According to HSE06, In₄AsN₂P (space group Cm) has a cell volume (16 atoms) of 330.0 Å³ and a volume per atom of 20.62 Å³.
According to PET-OMat-S (machine-learned potential), CoAgAl₃ (space group P3m1) has a unit cell volume (5 atoms) of 78.00 Å³ and a volume per atom of 15.60 Å³.
At the rVV10 level, FePt₂Mn (space group Pmmm) (remark: not the ground state) shows a unit cell volume (Z = 1) of 59.12 Å³ and a volume per atom of 14.78 Å³.
At the HSE06 level, Ru₂RhAgAl₆ (space group Amm2) shows a unit cell volume (20 atoms) of 280.8 Å³.
At the PBEsol level, Sn₂Ge₅Si (space group Pm) shows a unit-cell volume (16 atoms) of 403.1 Å³ and a volume per atom of 25.19 Å³.
At the r2SCAN+D3(BJ) level, AmNTe (space group P4/nmm) shows a cell volume V (Z = 2) of 118.1 Å³ and a volume per atom of 19.69 Å³.
According to PBEsol, BaPdSb2 (space group Cmcm) has a cell volume V of 438.5 Å³ and a number of atoms in the cell of 16.
According to r2SCAN, BaAuGe (space group P6₃/mmc) has a cell volume V (6 atoms) of 169.4 Å³.
At the PBEsol+U level, Ba₂ZrMnO₆ (space group Fm-3m) (remark: not the ground state) shows a volume of the conventional unit cell of 520.4 Å³ and a number of atoms in the cell of 40.
At the r2SCAN level, Sc₂CuS₂Te₂O₁₄ (space group P-1) shows a conventional cell volume (21 atoms) of 277.3 Å³.
At the PBEsol level, HfWCSi (space group R3m) shows a cell volume V (hexagonal axes) of 167.9 Å³ and a number of formula units Z of 3.
According to LDA, Al₅P₃Sb₂ (space group R3m) has a conventional cell volume (hexagonal axes) of 694.1 Å³, a number of formula units Z of 3 and a volume per atom of 23.14 Å³.
According to PBE, La₄N₂O₃ (space group Pnnm) has a cell volume V of 318.9 Å³ and a number of atoms in the cell of 18.
At the r2SCAN+U level, Ba₃Ti₂MoO₉ (space group C2/m) shows a volume of the unit cell (30 atoms) of 391.8 Å³.
According to r2SCAN+rVV10, RbPdTe (space group C2/m) has a volume of the unit cell of 387.2 Å³, a number of formula units Z of 4 and a volume per atom of 32.27 Å³.
At the PBEsol level, Pb₂SiGe₃ (space group Cm) shows a cell volume V of 332.5 Å³ and a number of formula units Z of 2.
According to SevenNet-0 (machine-learned potential), TiCo7Ni (space group Imm2) has a unit cell volume (18 atoms) of 199.9 Å³ and a volume per atom of 11.10 Å³.
At the PET-OMAD-S+D3(BJ) (machine-learned potential) level, Li₂InGaSe₂Te₂ (space group Fmm2) shows a unit-cell volume of 829.4 Å³, a number of atoms in the cell of 32 and a volume per atom of 25.92 Å³.
At the SevenNet-0 (machine-learned potential) level, Li₂Cd₂Ti (space group P4/m) shows a unit cell volume (10 atoms) of 178.9 Å³.
At the PBEsol level, CoP₆Te₂ (space group P-62m) shows a cell volume V (Z = 1) of 175.3 Å³.
At the r2SCAN level, Bi12RuO20 (space group I23) shows a conventional cell volume (Z = 2) of 1072 Å³ and a volume per atom of 16.24 Å³.
According to MACE-MPA-0 (machine-learned potential), TiV2NbO8 (space group Cmmm) has a cell volume (24 atoms) of 266.6 Å³.
At the r2SCAN+rVV10 level, ScSi2O4(OH)3 (space group P1) shows a unit cell volume (13 atoms) of 156.0 Å³ and a volume per atom of 12.00 Å³.
According to PBEsol, K₂NbO₃F (space group I4mm) has a conventional cell volume (14 atoms) of 212.7 Å³.
At the r2SCAN level, calcium metatantalate (space group C2/c) shows a volume of the conventional unit cell (Z = 4) of 406.8 Å³.
At the PBEsol level, TiAu₂Zn₂ (space group Cmcm) shows a unit cell volume (Z = 4) of 310.8 Å³ and a volume per atom of 15.54 Å³.
At the BLYP+D3 level, NaMg₄LaAs₄ (space group P2/m) shows a unit-cell volume of 237.0 Å³, a number of atoms in the cell of 10 and a volume per atom of 23.70 Å³.
At the rVV10 level, Heusler Ru₂TiSn (space group Fm-3m) shows a conventional cell volume of 254.4 Å³, a number of atoms in the cell of 16 and a volume per atom of 15.90 Å³.
At the r2SCAN level, Y₄Bi₃Sb (space group Pm-3m) shows a unit cell volume (Z = 1) of 249.1 Å³.
At the PBEsol level, Ba₂ZnN₂ (space group I4/mmm) shows a conventional cell volume of 219.1 Å³ and a number of atoms in the cell of 10.
According to vdW-DF3-opt2, 1T-platinum ditelluride has a volume of the unit cell (Z = 1) of 74.91 Å³.
At the LDA level, B27 titanium monosilicide shows a conventional cell volume (8 atoms) of 113.2 Å³ and a volume per atom of 14.15 Å³.